DFT results

We ran r2SCAN+rVV10 on monoclinic Tl3Ca2PaS6 (C2/m, no. 12) and found that its energy above hull is 0.0 meV/atom, its cohesive energy is 4.63 eV/atom, its density is 5.89 g/cm³ and its formation energy with spin-orbit coupling is -1.535 eV/atom.

We ran r2SCAN+rVV10 on TlCuTeSe3 (Cmcm) and found that its electrons per atom (filled shells, Tl 6s) is 1.9, its band centre from the Fermi level (filled shells, Tl 6s) is -4.95 eV, its electrons per atom (filled shells, Tl 6p) is 1.1, its electrons per atom (filled shells, Cu 3d) is 9.7, its band centre from the Fermi level (filled shells, Cu 3d) is -2.07 eV and its electrons per atom (filled shells, Te 5s) is 1.9.

When cubic V6PtSb (Pm-3, no. 200) is calculated with r²SCAN, the quadrupole coupling size (Sb) is 12.6 MHz and the highest NQR line (Sb) is 3.78 MHz.

When cubic HfMo (Pm-3m, no. 221) is calculated with r²SCAN, the density is 12.56 g/cm³, the cohesive energy is 5.93 eV/atom and the states at Fermi level is 1.826 per eV per atom.

We ran r2SCAN+rVV10 on tetragonal Tl2CuCdCl6 (I4/m, no. 87) and found that its electron density of states mass is 5.7 m_e, its effective density of conduction states at 300 K is 3.4e+20 per cm³, its distance to the next conduction band of its spin is 2.96 eV, its hole mass is 2.4 m_e, its hole density of states mass is 4.6 m_e and its effective density of valence states at 300 K is 2.4e+20 per cm³.

We ran r2SCAN+SOC on orthorhombic C6H4KN3O3S (P212121, no. 19) and found that its valence spin splitting is 0.00 meV and its conduction spin splitting is 0.00 meV.

We ran r2SCAN+rVV10 on monoclinic SbTeSe4 (P2/m, no. 10) and found that its resistivity times mean free path along worst axis is 37.7 ×10⁻¹⁶ Ω m².

When Ba6NiCu (P-31c) is calculated with r²SCAN, the log moment slope with log volume is 0.47 and the hydrostatic bulk modulus is 11.8 GPa.